Cu₆TaO₈ in F222, No. 22 by r2SCAN+U → magnetization M 0.07 Bohr magnetons per atom
Nd₄Si₂PO₈Cl in P2₁/m, No. 11 by r2SCAN (remark: 4f moments left out) → magnetization M 0.00 Bohr magnetons per atom
manganese metal in I4̄3m, No. 217 by r2SCAN → magnetization M 0.37 Bohr magnetons per atom
Fe2TiO4 in C2/c by r2SCAN+U → magnetization M 0.00 Bohr magnetons per atom; vs experimental value: Fe2TiO4 (ulvöspinel, Fd-3m): saturation moment per atom = 0.029 μB (in a saturating field, approximate; weak net moment of a nominal antiferromagnet)